DFT results

When Ni$_{3}$GeS (space group Pmc2$_{1}$) is calculated with r²SCAN, the volume-normalized absorption cross section of a small nanosphere in water (400–700 nm) is 18 μm²/μm³ and the volume-normalized absorption cross section of a small nanosphere in water (700–1350 nm) is 5.3 μm²/μm³.
When BaAuCu (space group P$\bar{6}$m2) is calculated with HSE (remark: doubtful), the near-Fermi-level density of states (DOS, window half-width ≈ 0.4 eV) is 0.328 states/eV per atom.
When RbZn$_{2}$P$_{3}$O$_{10}$ (space group C2/c) is calculated with HSE, the calculated E$_{g}$^dir is 6.35 eV and the calculated E$_{g}$ (with SOC) is 6.31 eV.
We ran r²SCAN on the (10$\bar{1}$) surface plane of CsCeF$_{5}$ (space group P2$_{1}$/c) (top layer 3 F, then 2 F, F, CsCeF$_{3}$, Cs$_{2}$Ce$_{2}$F$_{2}$, CsCeF$_{3}$, F, 2 F and 2 F, from the bulk band edges) and found that its E$_{vac}$ − E$_{VBM}$ is 8.60 eV.
We ran r²SCAN on Sc$_{4}$Ir$_{2}$Cu (space group R$\bar{3}$m) and found that its color coordinate L* is 74, its CIELAB a* (+ red, − green) is 0.00, its CIE b* is 8 and its chroma (C*$_{ab}$) is 8.
We ran r²SCAN on TlIH6 (space group R-3m) and found that its lowest q = 0 optical phonon frequency ν$_{opt}$ (minus sign if imaginary) is -1748 1/cm.
When NiCuZn$_{4}$ (space group C2/m) is calculated with r²SCAN, the nickel electric field gradient (V$_{zz}$) is -0.97 ×10²¹ V/m², the electric field gradient asymmetry η at the nickel nucleus is 0.69, the abs(C$_{Q}$) for Ni is 3.81 MHz, the maximum nickel nuclear quadrupole resonance (NQR) frequency is 2.05 MHz, the copper electric field gradient (V$_{zz}$) is -1.43 ×10²¹ V/m² and the electric field gradient asymmetry η at the copper nucleus is 0.14.
When Cd$_{5}$Te$_{4}$S (space group R3m) is calculated with r²SCAN+rVV10, the mean Cd Bader volume is 23.8 Å^3, the mean Te Bader volume is 43.4 Å^3 and the mean S Bader volume is 33.1 Å^3.
We ran r²SCAN on Ag$_{7}$In$_{2}$Sn$_{2}$ (space group C2/m) and found that its intensity reflection coefficient at 450 nm is 73 %, its intensity reflection coefficient at 550 nm is 73 %, its intensity reflection coefficient at 633 nm is 75 % and its intensity reflection coefficient at 650 nm is 75 %.
When SrZnAlF$_{7}$ (space group C2/c) is calculated with r²SCAN, the shear modulus μ is 33 GPa and the E is 88 GPa.
We ran r²SCAN on Pd2GaAl8 (space group C2/m) and found that its Im ε$_{inter}$ at ħω = 0.5 eV is 64, its Im ε$_{inter}$ at ħω = 0.75 eV is 61, its Im ε$_{inter}$ at ħω = 1 eV is 58, its Im ε$_{inter}$ at ħω = 1.25 eV is 62, its Im ε$_{inter}$ at ħω = 1.5 eV is 56 and its Im ε$_{inter}$ at ħω = 2 eV is 41.
We ran r²SCAN on SrCu$_{4}$As$_{2}$ (space group R$\bar{3}$m) and found that its elongation of the equilibrium crystal shape is 1.09, its equilibrium crystal shape (ECS) flatness is 1, its surface area fraction of the dominant form on the equilibrium crystal shape is 28 %, its area-averaged γ of the equilibrium crystal shape (ECS) is 0.805 J/m², its formation energy of a 5 nm nanoparticle is -0.301 eV/atom and its sphericity of the Wulff shape is 0.96.